tetragonal CaSnP$_{2}$ in I$\bar{4}$2d, No. 122 was studied in DFT (r2SCAN), where its net moment per formula unit equals 0.00 μB. Within DFT-PBEsol, Li2NiH5 in P4/mmm is found to have a net moment per formula unit of 0.00 μB. PbHf4Zr3O16 in P1 was studied in DFT (r2SCAN), where its net moment per formula unit equals 0.00 μB. triclinic KNaGa$_{2}$Ti$_{4}$O$_{12}$ in P$\bar{1}$, No. 2 was studied in r2SCAN+rVV10, where its net moment per formula unit equals 0.00 μB. tetragonal Zr$_{2}$NbMoCl$_{2}$ in P4mm, No. 99 was studied in vdW-DF3-opt2, where its net moment per formula unit equals 0.00 μB. trigonal Sc$_{4}$In$_{2}$N$_{3}$ in P$\bar{3}$m1, No. 164 was studied in DFT (r2SCAN), where its net moment per formula unit equals 0.00 μB. Within WC, CsCl-type SiCo in Pm-3m is found to have a net moment per formula unit of 0.53 μB. Within PBE+U, monoclinic Fe$_{2}$P$_{3}$O$_{10}$ in P2$_{1}$/m, No. 11 is found to have a net moment per formula unit of 0.00 μB. TaMoN in P4/nmm was studied in DFT-PBE, where its net moment per formula unit equals 0.00 μB. Within DFT (r2SCAN), hexagonal Mn$_{5}$Si$_{3}$ is found to have a net moment per formula unit of 14.03 μB. Within HSE12, orthorhombic KFe$_{2}$Se$_{3}$ in Cmcm, No. 63 (remark: other calculations of this phase find no net moment) is found to have a net moment per formula unit of 6.15 μB. Within DFT-PBEsol, monoclinic Mn$_{2}$Pt$_{2}$Ni$_{5}$ in C2/m, No. 12 (remark: another spin order may be lower) is found to have a net moment per formula unit of 10.48 μB. Within r2SCAN+U, orthorhombic Ni$_{2}$MnO$_{4}$ in Cmmm, No. 65 is found to have a net moment per formula unit of 3.00 μB. rhombohedral Ti$_{2}$RuSi in R$\bar{3}$m, No. 166 was studied in DFT (r2SCAN), where its net moment per formula unit equals 0.00 μB. Within r2SCAN+rVV10, cubic PbSn$_{3}$Te$_{4}$ in Pm$\bar{3}$m, No. 221 is found to have a net moment per formula unit of 0.00 μB. Co7Pd in Fm-3m was studied in DFT (r2SCAN), where its net moment per formula unit equals 13.69 μB. Within DFT-PBEsol, Ti2MoCo in P4/mmm is found to have a net moment per formula unit of 0.30 μB. hexagonal EuPdP in P6$_{3}$/mmc, No. 194 was studied in DFT (r2SCAN), where its net moment per formula unit equals 6.67 μB. AuMn₇N₂ in P4/mmm was studied in DFT (r2SCAN), where its net moment per formula unit equals 16.94 μB. Within DFT (r2SCAN), orthorhombic Na$_{3}$La$_{2}$YGe$_{3}$ in Amm2, No. 38 is found to have a net moment per formula unit of 0.00 μB. Within DFT-PBE, tetragonal La$_{2}$RuGaO$_{6}$ in P4/mmm, No. 123 (remark: another spin order may be lower) is found to have a net moment per formula unit of 0.67 μB. Within hybrid DFT (HSE06), monoclinic ZnZrSn$_{5}$O$_{13}$ in C2/m, No. 12 is found to have a net moment per formula unit of 0.00 μB. Within DFT (r2SCAN), monoclinic PuSeS in P2$_{1}$/c, No. 14 is found to have a net moment per formula unit of 5.0 μB. trigonal LiCaCu$_{2}$P$_{2}$ in P$\bar{3}$m1, No. 164 was studied in DFT (r2SCAN), where its net moment per formula unit equals 0.00 μB.